Simulation summary

DFT (r2SCAN) predicts that SnGaAu$_4$ [Cmc2$_1$] has a volume of the unit cell (24 atoms) of 467.0 Å³ and a volume per atom of 19.46 Å³.
DFT-PBEsol predicts that ordered Na$_{0.5}$Li$_{0.5}$S [C2/m] has a volume of the conventional unit cell (8 atoms) of 146.3 Å³.
hybrid DFT (HSE06) predicts that In$_2$CuPdNi$_2$ [P$\bar{6}$m2] has a volume of the conventional unit cell of 90.15 Å³ and a number of formula units Z of 1.
PET-MAD-S 1.6+D3(BJ) (machine-learned potential) gives AlB$_4$N$_5$ [I$\bar{4}$m2] a volume of the unit cell of 132.5 Å³, a number of formula units Z of 2 and a volume per atom of 6.626 Å³.
DFT (r2SCAN) predicts that Fe2CoNi4 [I4/mmm] has a cell volume V of 153.0 Å³ and a number of formula units Z of 2.
PET-MAD-S 1.6+D3(BJ) (machine-learned potential) predicts that MgZn3I8 [P-3m1] has a unit-cell volume of 384.4 Å³ and a number of formula units Z of 1.
PET-OMat-S (machine-learned potential) gives V$_8$NiCo$_3$ [Pm$\bar{3}$m] a volume of the conventional unit cell of 171.0 Å³ and a number of atoms in the cell of 12.
DFT-PBEsol predicts that BiSbTe$_3$ [P2$_1$/m] has a volume of the conventional unit cell (10 atoms) of 345.8 Å³.